Simulation summary

At the r2SCAN+rVV10 level, SnTl₄Se₄ (P2₁/c) shows an electron effective mass me* at 7° to [101] of 0.42 m0, an electron effective mass along b of 0.73 m0 and a conduction-band effective mass at 25° from the a axis of 2.4 m0.
At the r2SCAN+rVV10 level, SnO (Cmce) shows a conduction-band effective mass along a of 0.26 m0, an electron effective mass along b of 0.29 m0 and an electron effective mass along the c axis of 0.55 m0.
According to r²SCAN, Cu2MgIn2S5 (Cm) has an electron effective mass along b of 0.15 m0, a me* at 15° from c of 0.15 m0 and an electron mass in a direction 15° away from the perpendicular to the b–c plane of 0.18 m0.
According to r²SCAN, Fr2Cu2F7 (C2/m) has an electron effective mass along b of 6.0 m0 and an electron mass in a direction 2° away from the perpendicular to the b–c plane of 8.2 m0.
According to r²SCAN, WCaON₂ (P1) has an electron effective mass me* at 7° to [110] of 1.2 m0, an electron effective mass me* at 12° to [11̄0] of 1.9 m0 and a conduction-band effective mass at 10° from the normal to the (001) plane of 8.9 m0.
At the r2SCAN+U level, PuCeK₂O₄ (P2/m) shows a conduction-band effective mass at 4° from the a axis of 5.9 m0, an electron effective mass along b of 8.6 m0 and a conduction-band effective mass at 4° from the normal to the (001) plane of 46 m0.
At the r2SCAN+rVV10 level, Pa₂CaSe₆ (C2/m) shows an electron effective mass along b of 9.4 m0, a conduction-band effective mass at 11° from the a axis of 12 m0 and a conduction-band effective mass at 11° from the normal to the (001) plane of 25 m0.
At the r²SCAN level, HoI₃O₉ (P2₁/c) shows a conduction-band effective mass at 4° from the a axis of 1.3 m0, an electron effective mass along b of 2.4 m0 and a conduction-band effective mass at 4° from the normal to the (001) plane of 5.3 m0.
At the r2SCAN+rVV10 level, C₁₄H₁₀N₄ (P1̄) shows an electron effective mass me* at 13° to [111] of 0.57 m0, an electron effective mass me* at 8° to [111̄] of 2.6 m0 and an electron effective mass me* at 15° to [11̄0] of 5.9 m0.
At the r²SCAN level, Pr3AsS5Cl2 (Cc) shows a conduction-band effective mass at 22° from the normal to the (001) plane of 2.8 m0 and a me* perpendicular to that axis of 1.5 m0.
According to r2SCAN+rVV10, AuLaTe₂ (P4̄2₁m) has a mn* parallel to the (001) plane of 0.24 m0 and an electron effective mass along the c axis of 0.31 m0.
At the r2SCAN+rVV10 level, C₇H₆CuIN₄ (C2) shows an electron effective mass along b of 3.3 m0.